Calculated properties

Within PBEsol, EuLa2Ga3 (No. 123) is found to have a unit cell volume (6 atoms) of 151.1 Å³ and a volume per atom of 25.18 Å³.
Within r2SCAN, BaV3S6 (No. 162) is found to have a unit cell volume (10 atoms) of 233.1 Å³.
SrPb3S4 (No. 166) was studied in AM05, where its conventional cell volume (hexagonal axes, 24 atoms) equals 630.1 Å³.
TiS (No. 187) was studied in PET-OMAD-S (machine-learned potential), where its conventional cell volume equals 28.61 Å³, its number of formula units Z equals 1 and its volume per atom equals 14.31 Å³.
Within LDA, RuIr2Si2 (No. 164) is found to have a unit cell volume (Z = 1) of 68.38 Å³ and a volume per atom of 13.68 Å³.
ScNi4Au (No. 216) was studied in r2SCAN, where its volume of the conventional unit cell (24 atoms) equals 309.6 Å³.
CsSiBr3 (No. 160) was studied in r²SCAN+rVV10, where its conventional cell volume (hexagonal axes) equals 515.7 Å³ and its number of formula units Z equals 3.
Within r²SCAN+rVV10, RbBi2CuTe2Se2 (No. 63) is found to have a unit-cell volume (Z = 4) of 977.9 Å³ and a volume per atom of 30.56 Å³.